First-principles data

CaMn5O7 (Cmcm) by r²SCAN+U => Ca quadrupolar asymmetry parameter η<sub>Q</sub> 0.41
orthorhombic GaCuRhCa<sub>2</sub> (Imm2) by r²SCAN => Ca 3d projected DOS at the Fermi level (states/eV per Ca atom) 0.26, Rh 4d projected DOS at the Fermi level (states/eV per Rh atom) 0.46, Cu 3d projected DOS at the Fermi level (states/eV per Cu atom) 0.075, Ga 4s projected DOS at the Fermi level (states/eV per Ga atom) 0.039, Ga 4p projected DOS at the Fermi level (states/eV per Ga atom) 0.74
monoclinic Au<sub>2</sub>PdV (P2<sub>1</sub>/m) by r²SCAN => fractional change in magnetic moment per fractional change in volume 1.05, bulk modulus of elasticity 151 GPa
orthorhombic TiGe (Pnma), (110)-oriented surface by PBEsol => E<sub>surf</sub> 1.60 J m-2
monoclinic GeOF<sub>2</sub> (P2<sub>1</sub>) by r²SCAN+rVV10 => shear modulus of elasticity 13.9 GPa, elastic modulus 32.8 GPa, Poisson ratio 0.18, theoretical density 3.93 g/cm³, bulk modulus of elasticity 16.6 GPa, universal anisotropy index A^U 0.50
cubic Mn<sub>2</sub>La<sub>2</sub>O<sub>7</sub> (Fd-3m) by r²SCAN+U => Bader volume averaged over La sites 17.1 Å^3, Bader volume averaged over Mn sites 7.2 Å^3, Bader volume averaged over O sites 12.5 Å^3
orthorhombic WTiB<sub>2</sub> (Amm2), (111)-oriented surface by r²SCAN => E<sub>surf</sub> 3.30 J m-2
monoclinic Ni<sub>3</sub>TaTi (C2/m) by r²SCAN => mean atomic volume 13.1 Å3/atom
chalcopyrite AGSe, (102)-oriented surface, outermost layer Se, subsurface Ag<sub>2</sub>Ga<sub>2</sub>Se<sub>2</sub> by r²SCAN => displacement of surface selenium atoms away from the middle of the slab 0.39 Å
orthorhombic Rh<sub>4</sub>La<sub>3</sub>Si<sub>4</sub> (Immm) by r²SCAN => free-carrier plasma energy without interband screening 2.97 eV, minimum unscreened plasma energy over polarizations 2.01 eV, lowest volume plasmon energy E<sub>p</sub> 14.32 eV, plasmonic FOM (−Re ε/Im ε) at 633 nm 0.05, solar absorptance of an opaque sample 45 %, luminous transmittance of a 10 nm thick film 35 %
orthorhombic Os<sub>2</sub>RuHf<sub>3</sub> (Cmcm) by r²SCAN => mean atomic volume 17.6 Å3/atom
Cu2GaAlO4 (P-3m1), electrons by HSE06 + spin-orbit coupling => max. power factor/τ (T = 300 K) 3.1 ×10¹⁰ W/(m K² s), max. power factor/τ (T = 600 K) 8.3 ×10¹⁰ W/(m K² s), max. power factor/τ (T = 900 K) 14 ×10¹⁰ W/(m K² s)
monoclinic Ge<sub>3</sub>S<sub>2</sub>I<sub>2</sub> (C2/m), atomically thin sheet, layer count 1 by rVV10 => cleavage energy 0.38 J m-2
orthorhombic CuMg<sub>2</sub> (Fddd) by r²SCAN => bulk resistivity at room temperature 6.4 μΩ cm [measured: resistivity 11.9 μΩ cm (298 K, printed as conductivity)]
orthorhombic PtRh<sub>5</sub>Mn<sub>6</sub> (Cmmm) by r²SCAN => magnetic moment 0.00 μB per atom
C12H6F4 (P-1) by r²SCAN+rVV10 shifted to the HSE06 gap => long-wavelength limit of the optical refractive index n<sub>∞</sub> 1.87, ε<sub>inf</sub> 3.50, index of refraction at 589 nm 1.98, static electronic birefringence 0.846, birefringence value (Δn) at λ = 589 nm 1.047, lowest photon energy with direct absorption coefficient α<sub>dir</sub> ≥ 1 μm⁻¹ 3.57 eV
ScIrCoSn (F-43m), (110) surface, 6.7 Å film by HSE06 => WF 4.08 eV
hexagonal Hg<sub>3</sub>AsSe<sub>4</sub>I (P6<sub>3</sub>mc) by r²SCAN + spin-orbit coupling => energy separation of the spin-split valence bands 0.00 meV, conduction-band spin splitting 3 meV
PuBr3·6H2O (P2/c) by r²SCAN+rVV10 => unsigned on-site spin magnetic moment (Pu, w/ SOC) 4.34 μB, net spin magnetic moment including spin–orbit interaction 4.85 μB per formula unit
LiScGe2O6 (Pbca) by HSE06 => calculated smallest direct band-gap energy E<sub>g</sub>,dir 5.72 eV
monoclinic GaAuNi (C2/m) by r²SCAN => bare plasma frequency ω<sub>pl</sub> 4.60 eV, Fermi velocity v<sub>F</sub> (rms) 5.88 ×10⁵ m/s, ρ·λ 15.2 ×10⁻¹⁶ Ω m², minimum plasma frequency 4.33 eV, max. plasma freq. 4.75 eV, electrical resistivity times electron mean free path (ρ·λ) for transport along the best axis 13.3 ×10⁻¹⁶ Ω m²
tetragonal Ga<sub>3</sub>NiRh<sub>2</sub> (P4/mmm), substitutional aluminum on the gallium site (Al<sub>Ga</sub>) (14-fold site), on 1 of 12 sublattice sites by PBEsol => energy of substitution -0.65 eV
orthorhombic AuTi<sub>3</sub>N (Cmcm) by r²SCAN => formation enthalpy -1.10 eV/atom
triclinic SrZnVP<sub>2</sub>O<sub>8</sub> (P-1) by r²SCAN+U => elastic constant C<sub>44</sub> 56.5 GPa, elastic constant C<sub>55</sub> 43.9 GPa, elastic constant C<sub>66</sub> 48.4 GPa, elastic constant C<sub>14</sub> 16.7 GPa, elastic constant C<sub>15</sub> 17.5 GPa, elastic constant C<sub>16</sub> 7.8 GPa